Computed values

tetragonal Mg1 Pt9 Ta2 (P4/mmm) was studied in DFT (r2SCAN), where its EFG Vzz (Mg) equals 0.35 ×10²¹ V/m², its EFG asymmetry parameter η at the Mg site equals 0.00, its absolute value of the nuclear quadrupole coupling constant of magnesium equals 1.71 MHz, its highest ν_NQR(Mg) equals 0.512 MHz, its EFG Vzz (Ta) equals -0.73 ×10²¹ V/m² and its EFG asymmetry parameter η at the Ta site equals 0.00.
Within r2SCAN+U, rhombohedral Co1 O12 P3 Ti1 Zn1 (R3c) is found to have an EFG Vzz (Zn) of -2.26 ×10²¹ V/m², an EFG asymmetry parameter η at the Zn site of 0.00, an absolute value of the nuclear quadrupole coupling constant of zinc of 6.66 MHz, a highest ν_NQR(Zn) of 2.00 MHz, an EFG Vzz (Co) of -21.1 ×10²¹ V/m² and an EFG asymmetry parameter η at the Co site of 0.00.
Within DFT (r2SCAN), cubic Pt1 Sn1 Ti6 (Pm-3) is found to have an EFG Vzz (Ti) of -3.43 ×10²¹ V/m², an EFG asymmetry parameter η at the Ti site of 0.53, an absolute value of the nuclear quadrupole coupling constant of titanium of 20.5 MHz, a highest ν_NQR(Ti) of 4.26 MHz, an EFG Vzz (Pt) of 0.00 ×10²¹ V/m² and an EFG Vzz (Sn) of 0.00 ×10²¹ V/m².
Within r2SCAN+rVV10, SrIn12Bi6 (R-3) is found to have an EFG Vzz (Sr) of -1.90 ×10²¹ V/m², an EFG asymmetry parameter η at the Sr site of 0.00, an absolute value of the nuclear quadrupole coupling constant of strontium of 14.0 MHz, a highest ν_NQR(Sr) of 2.33 MHz, an EFG Vzz (Bi) of 26.3 ×10²¹ V/m² and an EFG asymmetry parameter η at the Bi site of 0.49.
tetragonal Al1 B2 Mg2 Ni5 (P4/mbm) was studied in DFT (r2SCAN), where its EFG Vzz (Mg) equals 0.39 ×10²¹ V/m², its EFG asymmetry parameter η at the Mg site equals 0.76, its absolute value of the nuclear quadrupole coupling constant of magnesium equals 1.86 MHz, its highest ν_NQR(Mg) equals 0.511 MHz, its EFG Vzz (Al) equals 0.47 ×10²¹ V/m² and its EFG asymmetry parameter η at the Al site equals 0.00.
rhombohedral Ba1 Mo2 O12 P3 (R-3c) was studied in r2SCAN+U, where its EFG Vzz (Ba) equals -23.3 ×10²¹ V/m², its EFG asymmetry parameter η at the Ba site equals 0.07, its absolute value of the nuclear quadrupole coupling constant of barium equals 133 MHz, its highest ν_NQR(Ba) equals 66.7 MHz, its EFG Vzz (Mo) equals -6.22 ×10²¹ V/m² and its EFG asymmetry parameter η at the Mo site equals 0.48.
Within DFT (r2SCAN), hexagonal Fe1 Pb3 Zr5 (P6₃/mcm) is found to have an EFG Vzz (Fe) of -2.82 ×10²¹ V/m², an EFG asymmetry parameter η at the Fe site of 0.00, an EFG Vzz (Pb) of -23.0 ×10²¹ V/m² and an EFG asymmetry parameter η at the Pb site of 0.60.
Within DFT (r2SCAN), monoclinic Ru2 Tm5 (C2/c) is found to have an EFG Vzz (Ru) of 4.81 ×10²¹ V/m², an EFG asymmetry parameter η at the Ru site of 0.54, an absolute value of the nuclear quadrupole coupling constant of ruthenium of 53.5 MHz and a highest ν_NQR(Ru) of 15.3 MHz.
Within DFT (r2SCAN), orthorhombic As1 Ca1 P1 Sr1 Zn1 (Cmc2₁) is found to have an EFG Vzz (Sr) of 3.91 ×10²¹ V/m², an EFG asymmetry parameter η at the Sr site of 0.50, an absolute value of the nuclear quadrupole coupling constant of strontium of 28.9 MHz, a highest ν_NQR(Sr) of 4.71 MHz, an EFG Vzz (Ca) of 1.51 ×10²¹ V/m² and an EFG asymmetry parameter η at the Ca site of 0.35.
monoclinic N6 Na3 Ta1 U2 (C2/m) was studied in DFT (r2SCAN), where its EFG Vzz (Ta) equals 18.0 ×10²¹ V/m², its EFG asymmetry parameter η at the Ta site equals 0.00, its absolute value of the nuclear quadrupole coupling constant of tantalum equals 1378 MHz and its highest ν_NQR(Ta) equals 295 MHz.
Within DFT (r2SCAN), monoclinic H1 N2 Ra2 (C2/c) is found to have an EFG Vzz (H) of -0.01 ×10²¹ V/m².
Within DFT (r2SCAN), cubic perovskite CsEuF₃ is found to have an EFG Vzz (Cs) of 0.00 ×10²¹ V/m², an EFG Vzz (Eu) of 0.00 ×10²¹ V/m², an EFG Vzz (F) of -0.16 ×10²¹ V/m² and an EFG asymmetry parameter η at the F site of 0.00.
Within DFT (r2SCAN), rhombohedral Ca5 S8 Y3 (R-3m) is found to have an EFG Vzz (Y) of 0.09 ×10²¹ V/m² and an EFG asymmetry parameter η at the Y site of 0.90.
tetragonal Ca2 Cl7 Cs2 K1 (I4/mmm) was studied in r2SCAN+rVV10, where its EFG Vzz (Cs) equals -2.89 ×10²¹ V/m², its EFG asymmetry parameter η at the Cs site equals 0.00, its absolute value of the nuclear quadrupole coupling constant of cesium equals 0.239 MHz, its highest ν_NQR(Cs) equals 0.051 MHz, its EFG Vzz (K) equals 0.181 ×10²¹ V/m² and its EFG asymmetry parameter η at the K site equals 0.00.
rhombohedral As2 Ba1 Co1 O8 (R-3) was studied in r2SCAN+U, where its EFG Vzz (Ba) equals 14.4 ×10²¹ V/m², its EFG asymmetry parameter η at the Ba site equals 0.00, its absolute value of the nuclear quadrupole coupling constant of barium equals 82.4 MHz, its highest ν_NQR(Ba) equals 41.2 MHz, its EFG Vzz (Co) equals 13.2 ×10²¹ V/m² and its EFG asymmetry parameter η at the Co site equals 0.01.
monoclinic Cs1 P2 Rh1 S7 (C2) was studied in r2SCAN+rVV10, where its EFG Vzz (Cs) equals 7.54 ×10²¹ V/m², its EFG asymmetry parameter η at the Cs site equals 0.59, its absolute value of the nuclear quadrupole coupling constant of cesium equals 0.625 MHz, its highest ν_NQR(Cs) equals 0.129 MHz, its EFG Vzz (Rh) equals 2.41 ×10²¹ V/m² and its EFG asymmetry parameter η at the Rh site equals 0.18.
hexagonal Fe1 Nb2 Si3 (P6₃/mmc) was studied in DFT (r2SCAN), where its EFG Vzz (Si) equals -3.84 ×10²¹ V/m² and its EFG asymmetry parameter η at the Si site equals 0.11.
orthorhombic B10 Ca2 Ru1 (Pbam) was studied in DFT (r2SCAN), where its EFG Vzz (Ca) equals 1.32 ×10²¹ V/m², its EFG asymmetry parameter η at the Ca site equals 0.02, its absolute value of the nuclear quadrupole coupling constant of calcium equals 1.30 MHz, its highest ν_NQR(Ca) equals 0.279 MHz, its EFG Vzz (Ru) equals -22.4 ×10²¹ V/m² and its EFG asymmetry parameter η at the Ru site equals 0.25.
tetragonal As1 Cu2 P1 Si2 Zr2 (P4mm) was studied in DFT (r2SCAN), where its EFG Vzz (Cu) equals 1.54 ×10²¹ V/m², its EFG asymmetry parameter η at the Cu site equals 0.69, its absolute value of the nuclear quadrupole coupling constant of copper equals 8.17 MHz, its highest ν_NQR(Cu) equals 4.40 MHz, its EFG Vzz (Si) equals -5.24 ×10²¹ V/m² and its EFG asymmetry parameter η at the Si site equals 0.01.
Within r2SCAN+rVV10, rhombohedral I2 La2 Te1 (R-3m) is found to have an EFG Vzz (La) of -0.58 ×10²¹ V/m², an EFG asymmetry parameter η at the La site of 0.00, an absolute value of the nuclear quadrupole coupling constant of lanthanum of 2.87 MHz, a highest ν_NQR(La) of 0.615 MHz, an EFG Vzz (Te) of 2.35 ×10²¹ V/m² and an EFG asymmetry parameter η at the Te site of 0.00.
GaCr3N2 (Cmcm) was studied in DFT (r2SCAN), where its EFG Vzz (Ga) equals -12.4 ×10²¹ V/m², its EFG asymmetry parameter η at the Ga site equals 0.13, its absolute value of the nuclear quadrupole coupling constant of gallium equals 51.3 MHz, its highest ν_NQR(Ga) equals 25.7 MHz, its EFG Vzz (N) equals -0.27 ×10²¹ V/m² and its EFG asymmetry parameter η at the N site equals 0.81.
Within r2SCAN+rVV10, monoclinic As1 Ba2 Pb1 Sb1 (P2₁/m) is found to have an EFG Vzz (Pb) of -18.1 ×10²¹ V/m², an EFG asymmetry parameter η at the Pb site of 0.49, an EFG Vzz (Sb) of -32.7 ×10²¹ V/m², an EFG asymmetry parameter η at the Sb site of 0.49, an absolute value of the nuclear quadrupole coupling constant of antimony of 429 MHz and a highest ν_NQR(Sb) of 123 MHz.
Within DFT (r2SCAN), CaSiP2 (I-42d) is found to have an EFG Vzz (Ca) of 3.53 ×10²¹ V/m², an EFG asymmetry parameter η at the Ca site of 0.00, an absolute value of the nuclear quadrupole coupling constant of calcium of 3.49 MHz, a highest ν_NQR(Ca) of 0.747 MHz, an EFG Vzz (Si) of 2.52 ×10²¹ V/m² and an EFG asymmetry parameter η at the Si site of 0.00.
monoclinic C3 Nb2 Sn3 Ti4 (C2/c) was studied in DFT (r2SCAN), where its EFG Vzz (Nb) equals 3.12 ×10²¹ V/m², its EFG asymmetry parameter η at the Nb site equals 0.29, its absolute value of the nuclear quadrupole coupling constant of niobium equals 24.1 MHz and its highest ν_NQR(Nb) equals 4.00 MHz.
Within DFT (r2SCAN), Zr₂SnC MAX phase (P6₃/mmc) is found to have an EFG Vzz (Zr) of 3.60 ×10²¹ V/m², an EFG asymmetry parameter η at the Zr site of 0.00, an absolute value of the nuclear quadrupole coupling constant of zirconium of 15.3 MHz, a highest ν_NQR(Zr) of 4.59 MHz, an EFG Vzz (Sn) of -31.2 ×10²¹ V/m² and an EFG asymmetry parameter η at the Sn site of 0.00.
orthorhombic Al6 Sr1 Y1 (Pmm2) was studied in DFT (r2SCAN), where its EFG Vzz (Sr) equals 1.14 ×10²¹ V/m², its EFG asymmetry parameter η at the Sr site equals 0.84, its absolute value of the nuclear quadrupole coupling constant of strontium equals 8.40 MHz, its highest ν_NQR(Sr) equals 1.32 MHz, its EFG Vzz (Y) equals 1.30 ×10²¹ V/m² and its EFG asymmetry parameter η at the Y site equals 0.57.
Within DFT (r2SCAN), Sr2Pd3Ga (P63/mmc) is found to have an EFG Vzz (Sr) of 0.65 ×10²¹ V/m², an EFG asymmetry parameter η at the Sr site of 0.00, an absolute value of the nuclear quadrupole coupling constant of strontium of 4.80 MHz, a highest ν_NQR(Sr) of 0.800 MHz, an EFG Vzz (Pd) of -9.89 ×10²¹ V/m² and an EFG asymmetry parameter η at the Pd site of 0.27.
rhombohedral Au3 Ir3 La8 N1 (R-3m) was studied in DFT (r2SCAN), where its EFG Vzz (N) equals 0.16 ×10²¹ V/m², its EFG asymmetry parameter η at the N site equals 0.00, its absolute value of the nuclear quadrupole coupling constant of nitrogen equals 0.080 MHz and its highest ν_NQR(N) equals 0.060 MHz.
Within r2SCAN+rVV10, Rb2SeBr4Cl2 (I4/mmm) is found to have an EFG Vzz (Rb) of -0.39 ×10²¹ V/m², an EFG asymmetry parameter η at the Rb site of 0.00, an absolute value of the nuclear quadrupole coupling constant of rubidium of 1.26 MHz, a highest ν_NQR(Rb) of 0.628 MHz, an EFG Vzz (Se) of 7.81 ×10²¹ V/m² and an EFG asymmetry parameter η at the Se site of 0.00.
monoclinic As1 Pt1 Te2 Y4 (P2/m) was studied in r2SCAN+rVV10, where its EFG Vzz (As) equals 0.99 ×10²¹ V/m², its EFG asymmetry parameter η at the As site equals 0.04, its absolute value of the nuclear quadrupole coupling constant of arsenic equals 7.42 MHz and its highest ν_NQR(As) equals 3.71 MHz.
orthorhombic F6 Fe1 Fr1 V1 (Imma) was studied in r2SCAN+U, where its EFG Vzz (Fr) equals 1.34 ×10²¹ V/m², its EFG asymmetry parameter η at the Fr site equals 0.82, its EFG Vzz (Fe) equals 17.0 ×10²¹ V/m², its EFG asymmetry parameter η at the Fe site equals 0.18, its EFG Vzz (V) equals -8.41 ×10²¹ V/m² and its EFG asymmetry parameter η at the V site equals 0.09.
monoclinic Ca2 Ga3 Rh2 Sn1 (Cm) was studied in DFT (r2SCAN), where its EFG Vzz (Sn) equals 12.6 ×10²¹ V/m² and its EFG asymmetry parameter η at the Sn site equals 0.00.